{"compound": "rhombohedral CdN₂Ti", "space_group": "No. 166", "method": "DFT-LDA", "volume of the unit cell (hexagonal axes, Z = 3) [Å³]": 131.9, "volume per atom [Å³]": 10.99}
{"compound": "Hf2ZrInN", "space_group": "Cmcm", "method": "r2SCAN meta-GGA", "volume of the conventional unit cell (Z = 4) [Å³]": 358.2}
{"compound": "InCl", "space_group": "P63/mmc", "method": "WC", "volume of the unit cell [Å³]": 150.3, "number of atoms in the cell": 4}
{"compound": "triclinic Ba₄Co₃Cu₅O₂₄Sr₄", "space_group": "No. 1", "method": "r2SCAN+U", "unit cell volume (40 atoms) [Å³]": 473.2, "volume per atom [Å³]": 11.83}
{"compound": "rhombohedral Li₂O₆SeSi", "space_group": "No. 146", "method": "DFT (PBEsol)", "unit cell volume (hexagonal axes) [Å³]": 273.7, "number of formula units Z": 3}
{"compound": "rhombohedral CdHgSe₂", "space_group": "No. 160", "method": "PET-OMat-S (machine-learned potential)", "unit-cell volume (hexagonal axes, 12 atoms) [Å³]": 364.3}
{"compound": "Ga3Al3As5Bi", "space_group": "P3m1", "method": "GFN1-xTB (tight binding)", "unit cell volume [Å³]": 301.1, "number of atoms in the cell": 12}
{"compound": "cubic Fe₇Ge", "space_group": "No. 225", "method": "DFT (PBEsol)", "volume of the conventional unit cell (Z = 4) [Å³]": 364.5}